crystal & space group & theory & result \\
\hline
β-Si₃N₄ & P6₃/m, No. 176 & GFN1-xTB (tight binding) & cell volume V (Z = 2) 158.6 Å³ \\
alpha-CdSO4 & Pmn21 & PET-OMAD-S (machine-learned potential) & cell volume V (Z = 2) 147.9 Å³ \\
AuVO3 & Imma & r2SCAN & cell volume V (Z = 4) 335.4 Å³; volume per atom 16.77 Å³ \\
Au₈Ag & I4/mmm, No. 139 & EAM (force field) & cell volume V (Z = 2) 309.5 Å³ \\
Pr₂Te₄O₁₁ & C2/c, No. 15 & r2SCAN & cell volume V 1066 Å³; number of atoms in the cell 68 \\
Ta3W4C3 & P4/nmm & r2SCAN & cell volume V 261.6 Å³; number of formula units Z 2; volume per atom 13.08 Å³ \\
V4CoOs3 & Im-3m & LDA & cell volume V (16 atoms) 203.5 Å³ \\
Cu3AuAg6 & C2 & PBEsol & cell volume V 304.1 Å³; number of atoms in the cell 20 \\